[r2SCAN with HSE06 band edges] α-FeP₄, silicon at the phosphorus position (Si_P), Wyckoff position 4e at (0.49, 0.22, 0.97): unpaired-electron count n_unp at a net charge of 0 = 1, unpaired-electron count n_unp at a net charge of -1 = 0.00
[DFT (r2SCAN)] AlLaBaO₄ in No. 19, 300 K: κL along a = 2.2 W m⁻¹ K⁻¹, b-axis lattice thermal conductivity = 2.2 W m⁻¹ K⁻¹, c-axis phonon thermal conductivity kph = 2.2 W m⁻¹ K⁻¹
[DFT (r2SCAN)] Ti₂Er₂O₅S₂ in No. 139: mass per unit volume = 5.96 g/cm3, decomposition energy (negative if stable) = -18 meV per atom
[r2SCAN and r2SCAN+rVV10] GaInS₃ in No. 36 (remark: signs depend on the cell's orientation): linear electrooptic coefficient r23 (ionic term) = -2.07 pm/V, linear electrooptic coefficient r33 (ionic term) = 0.37 pm/V, linear electrooptic coefficient r13 (ionic term) = -0.27 pm/V, linear electrooptic coefficient r42 (ionic term) = 0.04 pm/V, linear electrooptic coefficient r51 (ionic term) = 0.82 pm/V